r2SCAN+D4 run on Si2OI2 (C2/m) finished: cell volume (Z = 2) = 298.9 Å³
r2SCAN+U+rVV10 run on Lu6CoI12 (R-3) finished: unit cell volume (hexagonal axes, Z = 3) = 2022 Å³
PBE run on antifluorite Cu2S finished: unit-cell volume (12 atoms) = 173.5 Å³
PBEsol run on Rb2CaHfSe4 (C2/m) finished: unit cell volume = 453.2 Å³, number of atoms in the cell = 16
PBEsol run on Ti2CuAl2 (I4mm) finished: unit cell volume = 147.5 Å³, number of formula units Z = 2, volume per atom = 14.75 Å³
PBEsol run on Pd3Bi2O2 (R-3m) finished: unit cell volume (hexagonal axes) = 392.8 Å³, number of atoms in the cell = 21
AM05 run on MgAl (Fd-3m) finished: volume of the unit cell (Z = 16) = 609.8 Å³
PBEsol run on NaMg2AlS4 (I-42m) finished: unit cell volume (Z = 2) = 358.8 Å³
PBEsol run on L21 ScPd2In finished: cell volume (16 atoms) = 272.5 Å³, volume per atom = 17.03 Å³
r2SCAN+rVV10 run on FeNi2Bi (Fm-3m) finished: volume of the unit cell = 228.0 Å³, number of atoms in the cell = 16
PBEsol run on TiAu2 (I4/mmm) finished: unit cell volume (6 atoms) = 98.54 Å³
PBE0 run on Sr2Hf3O8 (C2/m) finished: cell volume = 394.9 Å³, number of atoms in the cell = 26
r2SCAN+rVV10 run on LiCaAcN2 (P3m1) finished: cell volume (Z = 1) = 83.75 Å³
LAK run on zinc-blende SnC (F-43m) finished: unit cell volume (8 atoms) = 132.6 Å³, volume per atom = 16.58 Å³
PET-OMAD-S (machine-learned potential) run on Bi5As3 (R3m) finished: conventional cell volume (hexagonal axes, 24 atoms) = 711.6 Å³
rigid-ion Morse (force field) run on MgZnO2 (Fmm2) finished: volume of the conventional unit cell = 760.6 Å³, number of formula units Z = 16
r2SCAN run on ZrIr3B4 (P6_3/m) finished: unit cell volume (Z = 2) = 175.8 Å³
LDA run on In4S4TeSe (Imm2) finished: unit cell volume (20 atoms) = 586.7 Å³
PBEsol run on MoTaNb2C2 (P3m1) finished: cell volume (Z = 1) = 80.14 Å³
revPBE run on BaMn2P2 (I4/mmm) finished: volume of the conventional unit cell = 208.1 Å³, number of formula units Z = 2
PET-OMat-S (machine-learned potential) run on MgY2Pd3 (P4/mmm) finished: conventional cell volume = 119.9 Å³, number of formula units Z = 1
PET-OMAD-S (machine-learned potential) run on SrMg2AuGa (I4mm) finished: volume of the unit cell (Z = 2) = 233.7 Å³
r2SCAN run on ThC (P6_3/mmc) finished: conventional cell volume = 229.9 Å³, number of formula units Z = 6
vdW-DF2 run on orthorhombic Ba2SiO4 (Pnma) finished: volume of the conventional unit cell = 479.6 Å³, number of atoms in the cell = 28
r2SCAN run on Sc4Pt5Cu (P4/mmm) finished: conventional cell volume (10 atoms) = 167.5 Å³
r2SCAN run on Si2BAs (P-4) finished: volume of the unit cell = 519.4 Å³, number of atoms in the cell = 32
MS2 run on Li2In2SiSe6 (Cc) finished: conventional cell volume (Z = 4) = 1122 Å³
MACE-MPA-0 (machine-learned potential) run on Sr2GeMnO6 (P-3m1) (remark: not the ground state) finished: unit-cell volume = 130.3 Å³, number of atoms in the cell = 10, volume per atom = 13.03 Å³
r2SCAN run on Zn4STe3 (C2/m) finished: unit cell volume = 352.5 Å³, number of atoms in the cell = 16
PBEsol run on C15 ZrNi2 finished: unit-cell volume = 324.6 Å³, number of atoms in the cell = 24
PBE+D3(BJ) run on NbPtSe2Te2 (P2/m) finished: volume of the unit cell = 143.7 Å³, number of atoms in the cell = 6
PBEsol run on InPtAu6 (I4/mmm) finished: volume of the conventional unit cell = 273.5 Å³, number of atoms in the cell = 16